Computed values

At the TASK level, tetragonal AsS$_2$ in P4$_2$nm shows a mean density of states in a window of roughly ±0.4 eV centred on E$_F$ of 0.187 states/eV per atom.
At the DFT (PBEsol) level, Ba3V2O7 in I4/mmm (spins ferromagnetic) shows a mean density of states in a window of roughly ±0.4 eV centred on E$_F$ of 0.343 states/eV per atom, a spin polarization ratio near the Fermi energy of 10.03 % and a maximum spin magnetic moment on a single atom of 0.225 μB.
According to GAM, orthorhombic Ca$_2$Pd$_2$Ga in Fdd2 has a mean density of states in a window of roughly ±0.4 eV centred on E$_F$ of 0.477 states/eV per atom.
According to r2SCAN meta-GGA, orthorhombic zirconium(IV) telluride (ZrTe$_2$) in Cmc2$_1$ (remark: doubtful) has a mean density of states in a window of roughly ±0.4 eV centred on E$_F$ of 0.255 states/eV per atom.
According to SCAN, monoclinic Sn$_3$Ge$_2$ in C2 has a mean density of states in a window of roughly ±0.4 eV centred on E$_F$ of 0.103 states/eV per atom.
At the DFT (PBEsol) level, cubic Mg$_4$Cu$_4$Sn$_3$Sb in P$\bar{4}$3m shows a mean density of states in a window of roughly ±0.4 eV centred on E$_F$ of 0.262 states/eV per atom, a modulus of rigidity (Hill average) of 39.25 GPa, a Young's modulus (Voigt–Reuss–Hill average) of 99.93 GPa, a highest zone-center phonon frequency of the computed cell of 244.9 cm-1, a Poisson's ratio (Hill) of 0.273 and a polycrystalline longitudinal sound velocity of 4.609 km s⁻¹.
At the rev-vdW-DF2 level, gallium replacing silicon (Ga$_{Si}$) (next to 3 C and 1 Si) in rhombohedral Ge$_2$SiC in R3m (25% Ga-doped) shows a mean density of states in a window of roughly ±0.4 eV centred on E$_F$ of 0.160 states/eV per atom.
According to r²SCAN+D3(BJ), D019 Ti$_3$In in P6$_3$/mmc has a mean density of states in a window of roughly ±0.4 eV centred on E$_F$ of 1.091 states/eV per atom.
According to r2SCAN meta-GGA, antimony replacing tungsten (Sb$_{W}$) (site 2 of 3) in orthorhombic TaW$_3$N$_4$ in Pmm2 (1 out of 12) has a mean density of states in a window of roughly ±0.4 eV centred on E$_F$ of 0.325 states/eV per atom.
At the DFT (PBEsol) level, Ca2Ru3CoGe4 in P-4m2 shows a mean density of states in a window of roughly ±0.4 eV centred on E$_F$ of 0.590 states/eV per atom.
At the r2SCAN meta-GGA level, monoclinic La$_3$Sc$_3$As$_2$S in Cm shows a mean density of states in a window of roughly ±0.4 eV centred on E$_F$ of 1.001 states/eV per atom, a Poisson's ratio (Hill) of 0.256, a polycrystalline longitudinal sound velocity of 4.516 km s⁻¹, a polycrystalline shear wave velocity of 2.587 km s⁻¹ and a Debye temperature (elastic) of 289.4 K.
At the optB88-vdW level, trigonal In$_2$Sb$_4$N$_3$P$_3$ in P3m1 shows a mean density of states in a window of roughly ±0.4 eV centred on E$_F$ of 0.373 states/eV per atom.
At the N12 level, monoclinic Ag$_2$CuInS$_4$ in C2 shows a mean density of states in a window of roughly ±0.4 eV centred on E$_F$ of 0.671 states/eV per atom.
According to AM05, a neutral Rh-on-Au antisite in NbRhAu in I4mm (27-atom cell) has a mean density of states in a window of roughly ±0.4 eV centred on E$_F$ of 0.606 states/eV per atom.
At the OFR2 level, orthorhombic In$_4$N$_3$As in Pmm2 shows a mean density of states in a window of roughly ±0.4 eV centred on E$_F$ of 0.077 states/eV per atom.
At the HSE06 hybrid DFT level, Au substituting for Zn in Zr4ZnInC2 in P-6m2 (1 in 4) shows a mean density of states in a window of roughly ±0.4 eV centred on E$_F$ of 0.430 states/eV per atom.